Simulation summary

ordered PbInI₀.₅Br₂.₅ [No. 1]; DFT-r2SCAN; density: 4.90 g/cm3; cohesive energy of the solid: 2.71 eV atom⁻¹
BiNaO₂ [No. 15], -1.5% strain applied along the [001] axis; PBE+D4; orientationally averaged effective hole mass (harmonic average): 0.462 m0; E_strained − E_unstrained: 1.358 meV per atom; axial stress under uniaxial loading (tensile positive): -1.841 GPa
SrCP2 [R-3m]; PET-OMat-S (machine-learned potential); formation enthalpy: -0.1 eV atom⁻¹
CoCuS₂ [No. 166]; DFT-PBEsol (remark: doubtful: the gap is so narrow that the bands may be inverted); orientationally averaged effective hole mass (harmonic average): 1.162 m0
Zr₂Li₂CN₂ [No. 166]; DFT-r2SCAN; density: 5.10 g/cm3; ΔE vs. competing phases: 22 meV per atom; cohesive energy of the solid: 5.73 eV atom⁻¹
CsLa2H2S2 [R-3m], compare: mixture; BEEF-vdW; E_f (BEEF-vdW): -1.350 eV atom⁻¹; formation energy uncertainty from the BEEF-vdW ensemble: 0.135 eV atom⁻¹; ensemble uncertainty of the reaction energy for formation from the competing phases: 32 meV per atom; fraction of the ensemble in which it is lower in energy than the mixture of competing phases: 6 %
AgBP₂S₆ [No. 5], ultrathin sheet, 3-layer; HSE06@PBE; surface ionization potential (IP): 6.4 eV
SnPtS [No. 29]; vdW-DF3-opt2; average volume per atom: 20 Å³ per atom
hafnium indium carbide MAX phase [No. 194]; DFT-r2SCAN; electrical resistivity due to phonon scattering at 300 K in the direction of highest conductivity, calculated with r²SCAN: 9.21 μΩ cm
NaNCO [No. 160], 2.5 GPa; DFT (LDA); orientationally averaged effective hole mass (harmonic average): 1.971 m0
CuLi₄NaN₂ [No. 191]; DFT-r2SCAN; formation enthalpy: -0.3 eV atom⁻¹
Sn₃Ge₂Br₈ [No. 166]; r²SCAN+rVV10; calculated bandgap energy: 0.0 eV
Al₇CuPt₄ [No. 215]; r²SCAN, for the best-conducting or the mean polarisation; lowest plasmon energy ħω_p (highest-conductivity or averaged polarization): 17.33 eV
6H-silicon carbide [No. 186], -0.8% strain applied along the [0001] axis; PBE0@PBE; calculated Eg^dir: 4.803 eV [expt.: unstrained SiC (3C, F-43m): smallest direct gap = 6.0 eV (298 K)]
Al₅TaNbTi [No. 123]; revTPSS; average volume per atom: 16 Å³ per atom
zincblende indium antimonide [No. 216]; MS2; calculated bandgap energy: 0.0 eV [expt.: band gap = 0.17 eV (sphalerite, 300 K, direct)]
delta-Ni₂Al₃ [No. 164], 2 GPa; DFT-PBEsol; volume strain εV: -1.351 %
lithium metavanadate [No. 15]; DFT-r2SCAN; density: 3.49 g/cm3; ΔE vs. competing phases: 63 meV per atom; cohesive energy of the solid: 5.42 eV atom⁻¹ [expt.: density = 3.0005 g/cm³ (monoclinic)]
FeCsO₂ [No. 62]; r²SCAN+U+rVV10; formation enthalpy: -1.8 eV atom⁻¹
Sn₈CuPd [No. 21]; DFT (LDA); electronic DOS in a window of about ±0.2 eV centered on the Fermi energy: 0.428 states/eV per atom
Ga₄As₃SCl [No. 31], temperature: 300, bands: hse06, carriers: electrons, doping: 19; perturbation theory (r²SCAN); ε_inf specified in the AMSET settings: 7.6
CsCl [Fm-3m], on the lattice of RbCl; HSE06@PBE; calculated bandgap energy: 6.3 eV [expt.: unstrained CsCl (Pm-3m): band gap = 8.2 eV]
beta-silver bismuth selenide; DFT-PBEsol; K0: 69 GPa
wurtzite zinc oxide [No. 186], ε_biax = +1.6% in the (0001) plane, all other strains zero; WC; orientationally averaged effective hole mass (harmonic average): 0.442 m0; E_strained − E_unstrained: 6.122 meV per atom; mean in-plane stress σ∥ (positive = tensile): 4.922 GPa [expt.: unstrained ZnO (wurtzite, P63mc): hole mass = 0.59 m_e]